DFT results

Q: What does r2SCAN meta-GGA give for CeMg<sub>2</sub>H<sub>7</sub> in P4<sub>1</sub>2<sub>1</sub>2?
A: The hull distance is 4 meV per atom, the atomisation energy per atom is 2.79 eV atom⁻¹ and the mass per unit volume is 3.50 g/cc.

Q: What does r2SCAN meta-GGA give for KAuF6 in R-3m?
A: The hull distance is 6 meV per atom, the atomisation energy per atom is 2.88 eV atom⁻¹, the mass per unit volume is 4.81 g/cc and the formation enthalpy with spin-orbit coupling is -1.725 eV atom⁻¹.

Task: estimate the r2SCAN+rVV10 result for tetragonal Rb2NaAsCl6 in I4/m.
Answer: hull distance 21 meV per atom, atomisation energy per atom 3.10 eV atom⁻¹ and mass per unit volume 2.94 g/cc

Task: estimate the r2SCAN+U result for KCrF4 in Cmcm.
Answer: hull distance 0.0 meV per atom and mass per unit volume 3.11 g/cc